Computed values

Calculations on hexagonal Zr3Si2C2 (space group P63/mmc) with r2SCAN yield a unit cell volume (14 atoms) of 223.0 Å³. With rigid-ion Morse (force field), we obtain for orthorhombic magnesium orthogermanate (space group Imma) a unit cell volume (Z = 8) of 590.9 Å³ and a volume per atom of 10.55 Å³. With SevenNet-0 (machine-learned potential), we obtain for monoclinic InSc3O6 (space group Cm) a conventional cell volume (20 atoms) of 253.6 Å³. With PBEsol, we obtain for orthorhombic Pb2CdFeO4 (space group Pmmm) a cell volume V (8 atoms) of 119.2 Å³. Calculations on MgMnCu2P2 (space group Pmn21) with r2SCAN yield a unit cell volume (12 atoms) of 170.4 Å³ and a volume per atom of 14.20 Å³. Calculations on Cs3InAs2 (space group Pbca) with r2SCAN+rVV10 yield a cell volume V (Z = 8) of 1978 Å³. Calculations on tetragonal CaHfPt2Al (space group I-4m2) with PBEsol yield a conventional cell volume of 202.8 Å³ and a number of atoms in the cell of 10. With PBEsol, we obtain for K2AuCuTe2 (space group C2/m) a volume of the unit cell (12 atoms) of 418.2 Å³. Calculations on trigonal NiMo2N3 (space group P-31m) with r2SCAN yield a volume of the unit cell of 230.6 Å³ and a number of atoms in the cell of 24. Calculations on Rh2CuAl (space group P4/mmm) with r2SCAN+rVV10 yield a volume of the unit cell of 51.24 Å³ and a number of formula units Z of 1. With PET-MAD-S 1.6 (machine-learned potential), we obtain for Cd5SSe4 (space group I-4m2) a cell volume of 562.1 Å³ and a number of formula units Z of 2. With OFR2, we obtain for hexagonal manganese arsenide a unit-cell volume of 63.20 Å³ and a number of formula units Z of 2. Calculations on monoclinic KTaB2O6 (space group Cm) with r2SCAN yield a unit cell volume of 275.6 Å³, a number of atoms in the cell of 20 and a volume per atom of 13.78 Å³. With PBE, we obtain for monoclinic Al3In2P3Sb2 (space group Cm) a volume of the unit cell of 537.5 Å³, a number of formula units Z of 2 and a volume per atom of 26.87 Å³. With PBEsol, we obtain for tetragonal Pb6SnSe7 (space group I4/mmm) a unit cell volume of 787.2 Å³ and a number of formula units Z of 2. Calculations on cubic Pu3PbB (space group Pm-3m) with r2SCAN yield a unit-cell volume of 124.5 Å³ and a number of atoms in the cell of 5.